DFT results

Crystal; Symmetry; Theory; Remark; Result
orthorhombic BiSeI (bismuth selenoiodide); Pnma; HSE06; it relaxed far from the starting structure; volume of the conventional unit cell (Z = 4) 438.1 Å³
rhombohedral Cs2Na2HgP2; R-3m; BLYP+D3(BJ); -; "volume of the conventional unit cell (hexagonal axes, 21 atoms) 721.7 Å³; volume per atom 34.37 Å³"
orthorhombic Ag2GeS3; Cmc2_1; r2SCAN; -; "volume of the conventional unit cell 536.9 Å³; number of atoms in the cell 24"
tetragonal IrPd3Zn4; P4/mmm; MACE-MPA-0 (machine-learned potential); -; "volume of the conventional unit cell (Z = 1) 114.2 Å³; volume per atom 14.28 Å³"
D022 niobium trialuminide; I4/mmm; SCAN+rVV10; -; "volume of the conventional unit cell (8 atoms) 125.0 Å³; volume per atom 15.62 Å³"
orthorhombic V4CrMo5; Amm2; r2SCAN+rVV10; -; volume of the conventional unit cell (20 atoms) 281.3 Å³
tetragonal Ca2PdIn; P4/mmm; TPSS; -; "volume of the conventional unit cell 99.21 Å³; number of formula units Z 1"
cubic Ni (nickel); Fm-3m; PET-OMat-S (machine-learned potential); -; volume of the conventional unit cell (4 atoms) 43.06 Å³
tetragonal CaRu2P2; I4/mmm; BEEF-vdW; -; "volume of the conventional unit cell 163.9 Å³; number of atoms in the cell 10"
cubic Ag3SbO4; P-43n; PET-OMat-S (machine-learned potential); -; "volume of the conventional unit cell 255.8 Å³; number of atoms in the cell 16"
rhombohedral WSSe; R3m; r2SCAN+rVV10; -; "volume of the conventional unit cell (hexagonal axes) 173.4 Å³; number of atoms in the cell 9"
orthorhombic Ru3CoNi2; Pmmm; PBEsol; -; volume of the conventional unit cell (6 atoms) 71.32 Å³
monoclinic LaN2; C2/c; r2SCAN; -; "volume of the conventional unit cell 175.8 Å³; number of atoms in the cell 12"
BeZrB; P-6m2; PBEsol; -; "volume of the conventional unit cell 34.45 Å³; number of formula units Z 1"
tetragonal RbNaZn2As2; P4mm; BLYP; -; "volume of the conventional unit cell 164.1 Å³; number of formula units Z 1"
fluorite uranium dioxide; -; BLYP; -; "volume of the conventional unit cell 166.4 Å³; number of atoms in the cell 12; volume per atom 13.87 Å³"